Simulation summary

| crystal | symmetry | method | remark | magnetic moment per atom [Bohr magnetons per atom] |
|---|---|---|---|---|
| Ra2Ba3Ge3 | I4cm | r2SCAN | - | 0.00 |
| BeSiW | Cmcm | r2SCAN | - | 0.00 |
| Na2MgSnS4 | I-4 | r²SCAN+rVV10 | - | 0.00 |
| CrMn3O6 | Ibca | r²SCAN+U | - | 1.50 |
| MoO3 | Pm | r²SCAN+rVV10 | - | 0.00 |
| TbZrS2 | R-3m | r2SCAN | 4f moments left out | 0.00 |
| AgScS2 | C2221 | r²SCAN+rVV10 | - | 0.00 |
| Ni3FeO4 | Cmmm | r²SCAN+U | - | 0.00 |
| NaN3 | P6/mmm | r2SCAN | - | 0.00 |
| COSc2 | I41/amd | r2SCAN | - | 0.00 |
| I3SrTl | R3c | HSEsol | - | 0.00 |
| Os2TaTi | Fm-3m | PBE | - | 0.00 |
| Rb2Li2HfSe4 | C222 | r2SCAN | - | 0.00 |
| IrSc6Te2 | P-62m | r2SCAN | the magnetic order is undecided | 0.09 |
| C5N10Sc2Zn2 | C2/m | PBE | - | 0.00 |
| B4BaRu4 | P42/n | PBE | - | 0.00 |